First-principles data

* Ca2Pt7GaSi3 (I-4m2, No. 119): DFT (r2SCAN) mean Bader basin volume V_Bader of Ca 12.3 Å3, mean Bader basin volume V_Bader of Pt 22.1 Å3, mean Bader basin volume V_Bader of Ga 11.3 Å3, mean Bader basin volume V_Bader of Si 10.7 Å3
* K3Pb2US6 (C2/m, No. 12): r2SCAN+rVV10 mean Bader basin volume V_Bader of K 21.2 Å3, mean Bader basin volume V_Bader of Pb 25.0 Å3, mean Bader basin volume V_Bader of U 18.7 Å3, mean Bader basin volume V_Bader of S 32.5 Å3
* LiSmEu2O4 (Pnma): DFT (r2SCAN) mean Bader basin volume V_Bader of Li 2.8 Å3, mean Bader basin volume V_Bader of Sm 15.5 Å3, mean Bader basin volume V_Bader of Eu 18.3 Å3, mean Bader basin volume V_Bader of O 14.8 Å3
* Ba2Zn3Al5 (Ibam): DFT (r2SCAN) mean Bader basin volume V_Bader of Ba 26.3 Å3, mean Bader basin volume V_Bader of Zn 24.0 Å3, mean Bader basin volume V_Bader of Al 20.3 Å3
* ZrCrZn11 (C2/m, No. 12): DFT (r2SCAN) mean Bader basin volume V_Bader of Zr 16.7 Å3, mean Bader basin volume V_Bader of Cr 12.6 Å3, mean Bader basin volume V_Bader of Zn 14.8 Å3
* Nb4Ru4Ir5 (I4/m, No. 87): DFT (r2SCAN) mean Bader basin volume V_Bader of Nb 12.2 Å3, mean Bader basin volume V_Bader of Ru 15.1 Å3, mean Bader basin volume V_Bader of Ir 17.3 Å3
* AlTa3Te6 (Pnma, No. 62): r2SCAN+rVV10 mean Bader basin volume V_Bader of Al 10.0 Å3, mean Bader basin volume V_Bader of Ta 16.2 Å3, mean Bader basin volume V_Bader of Te 34.5 Å3
* La2MgRh4As3 (P-4m2): DFT (r2SCAN) mean Bader basin volume V_Bader of La 20.7 Å3, mean Bader basin volume V_Bader of Mg 5.9 Å3, mean Bader basin volume V_Bader of Rh 20.4 Å3, mean Bader basin volume V_Bader of As 19.2 Å3